| Formula | Case | Theory | Wavenumber of the lowest-lying optical phonon at the Brillouin zone centre (negative if imaginary) [cm^-1] |
|---|---|---|---|
| rock-salt PbSe | uniaxial [001] strain of -2% | PBEsol | 49.63 |